CaMn3Si7 (R-3c); PBE; cell volume (hexagonal axes, 66 atoms): 967.6 Å³
AlHf3 (Pm-3n); r2SCAN; volume of the unit cell (Z = 2): 163.8 Å³; volume per atom: 20.48 Å³
NiRu2Y3 (P4/mmm); HISS; conventional cell volume (6 atoms): 116.1 Å³
Cl6Cu4SeV (F-43m); r2SCAN+U; unit-cell volume: 1143 Å³; number of atoms in the cell: 48
ThCr2Si2-type BaCu2S2; r2SCAN; volume of the conventional unit cell (Z = 2): 190.9 Å³; volume per atom: 19.09 Å³
HfMo4Nb (Cmmm); r2SCAN; unit cell volume: 201.4 Å³; number of formula units Z: 2
As3Ga7InP5 (Cm); MACE-MPA-0 (machine-learned potential); conventional cell volume (32 atoms): 722.1 Å³
CaCuO2 (Cmmm); HISS; volume of the unit cell (16 atoms): 185.6 Å³
AsP3Si2Zn2 (C2); r2SCAN+rVV10; conventional cell volume (16 atoms): 309.6 Å³; volume per atom: 19.35 Å³
FrScS2 (P63/mmc); PBEsol; unit cell volume (Z = 2): 204.5 Å³
Sn3N4 (Pnma); Hartree-Fock+SOC; unit cell volume: 359.2 Å³; number of formula units Z: 4; volume per atom: 12.83 Å³
calcium cyanamide (R-3m); SevenNet-0 (machine-learned potential); volume of the conventional unit cell (hexagonal axes, 12 atoms): 178.3 Å³